Simulation summary

Within r2SCAN, β-lutetium disilicate (Lu2Si2O7) is found to have a phonon entropy at 50 K of 14 J/(mol K), a phonon entropy at 100 K of 51 J/(mol K), a phonon entropy at 200 K of 126 J/(mol K), a phonon entropy at 298 K of 192 J/(mol K), a phonon entropy at 600 K of 345 J/(mol K) and a phonon entropy at 1000 K of 474 J/(mol K).

Mg3Ta2O8 in C2/c was studied in r2SCAN, where its phonon entropy at 50 K equals 17 J/(mol K), its phonon entropy at 100 K equals 57 J/(mol K), its phonon entropy at 200 K equals 151 J/(mol K), its phonon entropy at 298 K equals 234 J/(mol K), its phonon entropy at 600 K equals 424 J/(mol K) and its phonon entropy at 1000 K equals 580 J/(mol K).

MnO(OH) in Pnma was studied in r²SCAN+U, where its phonon entropy at 50 K equals 2.0 J/(mol K), its phonon entropy at 100 K equals 9.6 J/(mol K), its phonon entropy at 200 K equals 31.2 J/(mol K), its phonon entropy at 298 K equals 52.0 J/(mol K), its phonon entropy at 600 K equals 101.2 J/(mol K) and its phonon entropy at 1000 K equals 144.4 J/(mol K).

triclinic C2H7N4SBr in P-1, No. 2 was studied in r²SCAN+rVV10, where its phonon entropy at 50 K equals 33 J/(mol K), its phonon entropy at 100 K equals 80 J/(mol K), its phonon entropy at 200 K equals 152 J/(mol K), its phonon entropy at 298 K equals 210 J/(mol K), its phonon entropy at 600 K equals 354 J/(mol K) and its phonon entropy at 1000 K equals 491 J/(mol K).

monoclinic Pb2CdO2Br2 in C2/m, No. 12 was studied in r²SCAN+rVV10, where its phonon entropy at 50 K equals 53.2 J/(mol K), its phonon entropy at 100 K equals 120.4 J/(mol K), its phonon entropy at 200 K equals 212.1 J/(mol K), its phonon entropy at 298 K equals 273.7 J/(mol K), its phonon entropy at 600 K equals 390.6 J/(mol K) and its phonon entropy at 1000 K equals 478.1 J/(mol K).

Within r2SCAN, orthorhombic SrNi2Si in Pmmn, No. 59 is found to have a phonon entropy at 50 K of 11.6 J/(mol K), a phonon entropy at 100 K of 39.6 J/(mol K), a phonon entropy at 200 K of 88.8 J/(mol K), a phonon entropy at 298 K of 124.0 J/(mol K), a phonon entropy at 600 K of 190.4 J/(mol K) and a phonon entropy at 1000 K of 240.8 J/(mol K).

Within r2SCAN, olivine-type NaTbGeO4 is found to have a phonon entropy at 50 K of 10.5 J/(mol K), a phonon entropy at 100 K of 39.2 J/(mol K), a phonon entropy at 200 K of 100.1 J/(mol K), a phonon entropy at 298 K of 149.8 J/(mol K), a phonon entropy at 600 K of 254.8 J/(mol K) and a phonon entropy at 1000 K of 340.2 J/(mol K).

Within r²SCAN+U, Zn2Mn3O8 in C2/m is found to have a phonon entropy at 50 K of 9 J/(mol K), a phonon entropy at 100 K of 40 J/(mol K), a phonon entropy at 200 K of 124 J/(mol K), a phonon entropy at 298 K of 205 J/(mol K), a phonon entropy at 600 K of 394 J/(mol K) and a phonon entropy at 1000 K of 550 J/(mol K).